Y2HfN3 (C2/m); DFT (r2SCAN); formation energy: -1.98 eV/atom
Co2Pt4Ni3 (C2/m); BEEF-vdW (remark: doubtful: it includes the strain energy of another functional's geometry); formation energy: -0.01 eV/atom
SiCl3 (C2/m); r²SCAN+rVV10; formation energy: -1.38 eV/atom
Zr3O (C2/m); DFT (r2SCAN); formation energy: -1.48 eV/atom
Ba3Ga2 (Cmmm); DFT (r2SCAN); formation energy: -0.34 eV/atom
Rb2CuBr3Cl (Immm); r²SCAN+U+rVV10; formation energy: -1.39 eV/atom
Sr4SnP (P4/mmm); r²SCAN+D3(BJ)-ATM+SOC (remark: doubtful: it includes the strain energy of another functional's geometry); formation energy: -0.87 eV/atom
Pa2IrS6 (P21/c); DFT (r2SCAN); formation energy: -1.47 eV/atom